Simulation summary

Within r²SCAN+rVV10, MgH2 (Pbcn) is found to have a magnetic moment of 0.00 μB per formula unit.
Within r2SCAN, chalcopyrite CdSnP2 (I-42d) is found to have a magnetic moment of 0.00 μB per formula unit.
Ga2O9Sr2Ta2 (P-3m1, #164) was studied in r2SCAN, where its total magnetic moment equals 0.00 μB per formula unit.
Within r2SCAN, ZnZr (Pm-3m, #221) is found to have a net magnetic moment per f.u. of 0.00 Bohr magnetons.
Within r²SCAN+rVV10, AgIn3As2Te2 (P-4m2) is found to have a magnetic moment of 0.00 μB per formula unit.
FePO4·H2O (C2/c, #15) was studied in r²SCAN+U, where its total magnetic moment equals 0.00 μB per formula unit.
In2O5Ti (Pnma, #62) was studied in r2SCAN, where its magnetic moment equals 0.00 μB per formula unit.
Within HSE06, GeMgP2 (Pna2_1, #33) is found to have a total spin moment of 0.00 μB per formula unit.
Within r²SCAN+rVV10, Nb3Se8Br4 (P-1) is found to have a total magnetic moment per formula unit of 0.00 μB.
CrGa2 (P6/mmm) was studied in r2SCAN (remark: other calculations of this phase find no net moment), where its magnetic moment per formula unit equals 3.34 μB.
NpSbTe4 (C2/m, #12) was studied in r²SCAN+rVV10, where its magnetic moment equals 0.00 μB per formula unit.
P3Rb2 (Fmmm, #69) was studied in PBE, where its total spin moment equals 0.00 μB/formula unit.
BGaMo2 (P6_3/mmc, #194) was studied in PBEsol, where its magnetic moment equals 0.00 μB per formula unit.
As2HNa5 (P4mm, #99) was studied in r2SCAN, where its magnetic moment per formula unit equals 0.00 μB.
Within HSE06, hexagonal GdInO3 (remark: the magnetic order is undecided) is found to have a net moment per formula unit of 2.33 μB.
Cr3Mo3P4Zr (P-6m2, #187) was studied in PBEsol (remark: another spin order may be lower), where its total spin moment equals 1.31 μB per formula unit.